According to r2SCAN+rVV10, RbNpSeS [R3m] has a N_v at 300 K of 7.1e+19 cm⁻³, an energy separation to the next valence band of the same spin of 0.04 eV and an absolute VBM↑–VBM↓ separation of 1.93 eV.
At the r2SCAN+rVV10 level, Eu₂TeI₂ [P3̄m1, trigonal] shows a N_v at 300 K of 3.1e+20 cm⁻³, an energy separation to the next valence band of the same spin of 0.00 eV and an absolute VBM↑–VBM↓ separation of 2.27 eV.
At the r2SCAN+U level, UMoO₅ [C2/c, monoclinic] shows a N_v at 300 K of 8.3e+19 cm⁻³, an energy separation to the next valence band of the same spin of 0.12 eV and an absolute VBM↑–VBM↓ separation of 2.02 eV.
According to r²SCAN, RbLi₆NpO₆ [R3̄m, rhombohedral] has a N_v at 300 K of 5.1e+20 cm⁻³, an energy separation to the next valence band of the same spin of 0.48 eV and an absolute VBM↑–VBM↓ separation of 1.89 eV.
According to r²SCAN, RbNpV₂O₈ [C2/m, monoclinic] has a N_v at 300 K of 1.4e+21 cm⁻³, an energy separation to the next valence band of the same spin of 0.40 eV and an absolute VBM↑–VBM↓ separation of 1.52 eV.
At the r2SCAN+rVV10 level, Al₂AmBr₈ [P2/c, monoclinic] shows a N_v at 300 K of 1.9e+21 cm⁻³ and an energy separation to the next valence band of the same spin of 0.00 eV.
According to r2SCAN+rVV10, Hg₃PuTe₂F₆ [C2/m, monoclinic] has a N_v at 300 K of 6.9e+19 cm⁻³, an energy separation to the next valence band of the same spin of 0.03 eV and an absolute VBM↑–VBM↓ separation of 0.05 eV.
At the r2SCAN+U+rVV10 level, RbMgTiBr₆ [C2/c, monoclinic] shows a N_v at 300 K of 3.6e+20 cm⁻³, an energy separation to the next valence band of the same spin of 0.00 eV and an absolute VBM↑–VBM↓ separation of 1.14 eV.
According to r2SCAN+U, Sr₄Ni₃O₉ [P321, trigonal] has a N_v at 300 K of 1.1e+21 cm⁻³, an energy separation to the next valence band of the same spin of 0.00 eV and an absolute VBM↑–VBM↓ separation of 0.00 eV.
According to r2SCAN+U, ZnVO(SeO₃)₂ [P2₁/c, monoclinic] has a N_v at 300 K of 4.9e+20 cm⁻³, an energy separation to the next valence band of the same spin of 0.01 eV and an absolute VBM↑–VBM↓ separation of 0.10 eV.
At the r2SCAN+U level, V₃O₅F₃ [Cc, monoclinic] shows a N_v at 300 K of 5.4e+20 cm⁻³, an energy separation to the next valence band of the same spin of 0.05 eV and an absolute VBM↑–VBM↓ separation of 1.70 eV.
According to r2SCAN+U, holmium manganite [Pnma, orthorhombic] has a N_v at 300 K of 1.1e+20 cm⁻³, an energy separation to the next valence band of the same spin of 0.56 eV and an absolute VBM↑–VBM↓ separation of 1.72 eV.
According to r2SCAN+U, La₂CuFeO₆ [C2/m, monoclinic] has a N_v at 300 K of 1.7e+19 cm⁻³, an energy separation to the next valence band of the same spin of 0.03 eV and an absolute VBM↑–VBM↓ separation of 0.33 eV.
According to r2SCAN+U, selenate jarosite RbFe₃(SeO₄)₂(OH)₆ has a N_v at 300 K of 5.3e+19 cm⁻³, an energy separation to the next valence band of the same spin of 0.75 eV and an absolute VBM↑–VBM↓ separation of 0.51 eV.